* monoclinic Ac$_4$TiO$_4$Se$_4$ (C2/m, No. 12): r²SCAN mean atoms-in-molecules (AIM) basin volume for Ac 23.3 Å3, mean atoms-in-molecules (AIM) basin volume for Ti 9.1 Å3, mean atoms-in-molecules (AIM) basin volume for O 13.7 Å3, mean atoms-in-molecules (AIM) basin volume for Se 37.6 Å3